Calculated properties

formula  space group  method  constant-volume heat capacity C_V at 298 K (MLIP, harmonic approximation) [J/(mol K)]
monoclinic SnSr₂C₃  C2/m, #12  PET-OMat, harmonic, at constant volume, on a structure that the potential relaxed and DFT didn't  103.2